r²SCAN predicts that Li<sub>15</sub>Cu<sub>8</sub>Sn<sub>6</sub> in R-3m has a ΔH<sub>f</sub> of -0.27 eV per atom.

HSE06+D3 predicts that ZrZnPN in P3m1 has a ΔH<sub>f</sub> of -0.94 eV per atom.

PBE+U gives Ni<sub>2</sub>PtO<sub>4</sub> in Cmmm a ΔH<sub>f</sub> of -1.03 eV per atom.

r2SCAN+rVV10 gives Cr<sub>2</sub>SeSBr<sub>2</sub> in Pmm2 a ΔH<sub>f</sub> of -0.99 eV per atom.

r²SCAN predicts that Ba<sub>2</sub>CaF<sub>6</sub> in Immm has a ΔH<sub>f</sub> of -4.16 eV per atom.

r²SCAN gives SrSc2O4 in Pnma a ΔH<sub>f</sub> of -3.65 eV per atom.

r²SCAN gives Zn<sub>2</sub>PCl in I-42d a ΔH<sub>f</sub> of -0.68 eV per atom.

r2SCAN+U gives Sr2YFe3O8 in P4/mmm a ΔH<sub>f</sub> of -2.58 eV per atom.

r2SCAN+rVV10 gives POBrF<sub>2</sub> in Pnma a ΔH<sub>f</sub> of -2.05 eV per atom.

r²SCAN predicts that KPb<sub>2</sub>ReO<sub>6</sub> in P2<sub>1</sub>/m has a ΔH<sub>f</sub> of -1.66 eV per atom.

optB86b-vdW gives InBr in Fm-3m a ΔH<sub>f</sub> of -0.65 eV per atom. Measurements on InBr (Cmcm) find a formation enthalpy of -175.3 kJ/mol (298 K).

r²SCAN gives UTeO<sub>6</sub> in R-3 a ΔH<sub>f</sub> of -2.10 eV per atom.